Compound	Symmetry	Method	Result
Tl3OI	Pm-3m, no. 221	HSE06 hybrid DFT	volume of the conventional unit cell 152.9 Å³; number of atoms in the cell 5
MoHfSi	P-62m, no. 189	HSE06 hybrid DFT	unit cell volume (9 atoms) 147.4 Å³
NiAlW2	Pmm2, no. 25	r2SCAN+rVV10	unit-cell volume (4 atoms) 56.63 Å³; volume per atom 14.16 Å³
AgCuAl2	Cm	GGA-PBE	unit-cell volume (Z = 2) 123.2 Å³
D023 Al3Zr	-	r2SCANh	unit cell volume 274.7 Å³; number of formula units Z 4
TaWO4	Pmmm	GGA-PBEsol	conventional cell volume 136.3 Å³; number of formula units Z 2; volume per atom 11.36 Å³
CrScO3	Pnma, no. 62	r2SCAN+U	cell volume V 199.4 Å³; number of atoms in the cell 20; volume per atom 9.970 Å³
AuCaNa	F-43m, no. 216	r2SCAN meta-GGA	conventional cell volume 344.9 Å³; number of atoms in the cell 12